According to vdW-DF-cx, AgBr [R-3m] has a mass per unit volume of 5.88 g/cm^3. In the lab, AgBr (bromyrite, Fm-3m) shows a density of 6.473 g/cm³ (298 K).

At the DFT (r2SCAN) level, Nb2Co4AlSi [P4/mmm] shows a mass per unit volume of 7.71 g/cm^3, an E_hull (compound itself excluded from the hull) of 52 meV atom⁻¹, a cohesive energy (E_coh) of 5.44 eV atom⁻¹ and a N(EF) of 0.21 per eV per atom.

At the DFT (PBEsol) level, HoAg2Si2 [I4/mmm] shows a mass per unit volume of 8.20 g/cm^3 and a N(EF) of 0.20 per eV per atom.

According to DFT (r2SCAN), BaCaZr2O6 [Pmc21] has a mass per unit volume of 5.42 g/cm^3, an E_hull (compound itself excluded from the hull) of 42 meV atom⁻¹ and a cohesive energy (E_coh) of 6.81 eV atom⁻¹.

At the DFT (r2SCAN) level, LiNbO3-type lead nickelate shows a mass per unit volume of 8.92 g/cm^3, an E_hull (compound itself excluded from the hull) of 11 meV atom⁻¹, a cohesive energy (E_coh) of 4.28 eV atom⁻¹ and a N(EF) of 0.08 per eV per atom.

At the DFT (r2SCAN) level, zinc-blende germanium carbide [No. 216] shows a mass per unit volume of 5.90 g/cm^3, an E_hull (compound itself excluded from the hull) of 368 meV atom⁻¹ and a cohesive energy (E_coh) of 5.38 eV atom⁻¹.

According to r2SCAN+rVV10, Y2BiThO4 [P4/mmm] has a mass per unit volume of 7.87 g/cm^3, an E_hull (compound itself excluded from the hull) of 18 meV atom⁻¹, a cohesive energy (E_coh) of 7.07 eV atom⁻¹ and a N(EF) of 0.07 per eV per atom.

At the r2SCAN+D4 level, tetragonal HfSbTe [No. 129] shows a mass per unit volume of 9.52 g/cm^3, an E_hull (compound itself excluded from the hull) of 208 meV atom⁻¹ and a N(EF) of 0.43 per eV per atom.

At the DFT (r2SCAN) level, orthorhombic mercury(II) fluoride (HgF2) [No. 62] shows a mass per unit volume of 10.19 g/cm^3, an E_hull (compound itself excluded from the hull) of 9 meV atom⁻¹ and a cohesive energy (E_coh) of 2.35 eV atom⁻¹. Experimentally, HgF2 (Fm-3m) has a cohesive energy of 2.25 eV per atom (heats of formation).

At the DFT (PBE) level, Sn3Sb2Te3 [P4/mmm] shows a mass per unit volume of 6.37 g/cm^3, an E_hull (compound itself excluded from the hull) of 48 meV atom⁻¹, a cohesive energy (E_coh) of 2.94 eV atom⁻¹ and a N(EF) of 0.10 per eV per atom.

According to r2SCAN+rVV10, CsNbCl6 [R-3] has a mass per unit volume of 3.23 g/cm^3 and a cohesive energy (E_coh) of 3.78 eV atom⁻¹.

At the r2SCAN+D4 level, NbOBr2 [C2] shows a mass per unit volume of 4.79 g/cm^3 and an E_hull (compound itself excluded from the hull) of -43 meV atom⁻¹.

According to DFT (r2SCAN), D03 Fe3Ga [Fm-3m] has a mass per unit volume of 8.10 g/cm^3, an E_hull (compound itself excluded from the hull) of 65 meV atom⁻¹, a cohesive energy (E_coh) of 4.27 eV atom⁻¹ and a N(EF) of 1.19 per eV per atom.

At the r2SCAN+rVV10 level, cubic Sn6SiO8 [No. 216] shows a mass per unit volume of 5.30 g/cm^3, an E_hull (compound itself excluded from the hull) of 68 meV atom⁻¹ and a cohesive energy (E_coh) of 4.94 eV atom⁻¹.

At the DFT (r2SCAN) level, tetragonal IrNdAsH [No. 129] shows a mass per unit volume of 10.58 g/cm^3, an E_hull (compound itself excluded from the hull) of 98 meV atom⁻¹ and a N(EF) of 0.31 per eV per atom.

At the r2SCAN+rVV10 level, triclinic NaSbCl2F4 [No. 2] shows a mass per unit volume of 2.97 g/cm^3 and a cohesive energy (E_coh) of 3.48 eV atom⁻¹.